Computed values

Ca₇Pt₄Sn₁₃ (P4/m, tetragonal) by r2SCAN -> unit-cell volume 610.6 Å³, number of formula units Z 1
Pt4Sn12Bi (Im-3) by r2SCAN -> cell volume V (34 atoms) 864.3 Å³, volume per atom 25.42 Å³
WSnS₄ (P6̄m2, hexagonal) by LDA -> unit-cell volume (6 atoms) 113.1 Å³
LiTiPt2 (Fm-3m) by r2SCAN -> unit-cell volume 229.0 Å³, number of atoms in the cell 16
ZnTa₂S₄ (Pnnm, orthorhombic) by r2SCAN -> cell volume 243.3 Å³, number of formula units Z 2
Co₃SiAl₂ (P4/mmm, tetragonal) by PET-OMat-S (machine-learned potential) -> conventional cell volume (6 atoms) 67.88 Å³, volume per atom 11.31 Å³
Ba₂Zn₄AlGaCd₂ (Amm2, orthorhombic) by BEEF-vdW -> cell volume 502.5 Å³, number of formula units Z 2, volume per atom 25.12 Å³
Li₄Au₂GaPb (R3m, rhombohedral) by PET-OMAD-S (machine-learned potential) -> unit cell volume (hexagonal axes) 389.7 Å³, number of formula units Z 3
TeO₂ (Ia3̄, cubic) by r²SCAN+rVV10 -> volume of the conventional unit cell (96 atoms) 1472 Å³
K₅CuSb₂ (R3̄m, rhombohedral) by r2SCAN -> unit cell volume (hexagonal axes) 858.7 Å³, number of formula units Z 3
LaEu3Fe4C4 (I4mm) by PBEsol -> unit cell volume (Z = 2) 382.7 Å³
Cd3Se2Te (P3m1) by PBE0 -> cell volume (Z = 2) 371.6 Å³, volume per atom 30.96 Å³